DFT results

Calculations on BaCa3Rh (P63/mmc) with r²SCAN yield an energy above hull (E_hull) of 9 meV atom⁻¹, a cohesive energy E_c of 2.98 eV/atom, a density of states at the Fermi level of 0.59 per eV per atom, a band-structure Sommerfeld coefficient γ_band of 6.95 mJ/(mol K²) and a density ρ of 3.13 g cm⁻³. With PBEsol+DMFT, we obtain for BaSrCu₆O₈ (Immm) an electronic specific heat coefficient of 49.50 mJ/(mol K²). Calculations on V₂MoCr₈ (C2/m) with r²SCAN yield an energy above hull (E_hull) of 86 meV atom⁻¹, a cohesive energy E_c of 3.84 eV/atom, a density of states at the Fermi level of 0.49 per eV per atom, a band-structure Sommerfeld coefficient γ_band of 12.6 mJ/(mol K²) and a density ρ of 7.02 g cm⁻³. Calculations on ScTiMn₄ (P4/mmm) with PBEsol+DMFT yield an electronic specific heat coefficient of 28.758 mJ/(mol K²). Calculations on LaYPtAg (F-43m) with r²SCAN yield an energy above hull (E_hull) of 96 meV atom⁻¹, a cohesive energy E_c of 4.88 eV/atom, a density of states at the Fermi level of 0.67 per eV per atom, a band-structure Sommerfeld coefficient γ_band of 6.32 mJ/(mol K²), a density ρ of 9.14 g cm⁻³ and an E_form (SOC) of -0.714 eV/atom. Calculations on MnAgZn (P4/nmm) with r²SCAN yield an energy above hull (E_hull) of 34 meV atom⁻¹, a cohesive energy E_c of 2.56 eV/atom, a density of states at the Fermi level of 0.41 per eV per atom, a band-structure Sommerfeld coefficient γ_band of 2.88 mJ/(mol K²) and a density ρ of 8.27 g cm⁻³. Calculations on MoPd (Pmma) with r²SCAN yield an energy above hull (E_hull) of 73 meV atom⁻¹, a cohesive energy E_c of 4.85 eV/atom, a density of states at the Fermi level of 0.75 per eV per atom, a band-structure Sommerfeld coefficient γ_band of 3.56 mJ/(mol K²) and a density ρ of 11.22 g cm⁻³. Calculations on RbTl2CuBr5 (I4cm) with r2SCAN+U+rVV10 yield an energy above hull (E_hull) of 22 meV atom⁻¹, a density of states at the Fermi level of 0.35 per eV per atom, a band-structure Sommerfeld coefficient γ_band of 7.47 mJ/(mol K²), a density ρ of 5.78 g cm⁻³ and an E_form (SOC) of -0.973 eV/atom.